Simulation summary

CuPt4 [Fmmm, No. 69]
functional: GGA-PBEsol
volume of the unit cell (20 atoms): 286.4 Å³

zinc-blende gallium nitride [F-43m, No. 216]
functional: CHGNet 0.3.0 (machine-learned potential)
cell volume V: 93.31 Å³
number of formula units Z: 4

Be2ClInN2 [P-6m2, No. 187]
functional: MS2
unit cell volume: 66.43 Å³
number of atoms in the cell: 6

In2SSe [P3m1, No. 156]
functional: rev-vdW-DF2
cell volume: 131.0 Å³
number of formula units Z: 1

V3Ir [Fm-3m]
functional: LAK
unit-cell volume: 219.5 Å³
number of formula units Z: 4

AlBGa2Sb4 [P3m1, No. 156]
functional: rev-vdW-DF2
volume of the conventional unit cell: 217.6 Å³
number of atoms in the cell: 8

AgInSn2 [Pmm2]
functional: r²SCAN
volume of the unit cell: 97.12 Å³
number of atoms in the cell: 4

B6Ti2W [R-3m, No. 166]
functional: AM05
cell volume (hexagonal axes, Z = 3): 226.2 Å³
volume per atom: 8.379 Å³

Zr2SnN [R3m]
functional: HSE12s
cell volume (hexagonal axes, 12 atoms): 204.7 Å³

NiPd2Zn [P4/mmm, No. 123]
functional: AM05
cell volume: 52.15 Å³
number of atoms in the cell: 4

AlGaSb2 [R3m, No. 160]
functional: LDA
conventional cell volume (hexagonal axes, 12 atoms): 339.7 Å³

NbO3Y [P1, No. 1]
functional: r²SCAN
cell volume V: 772.8 Å³
number of atoms in the cell: 60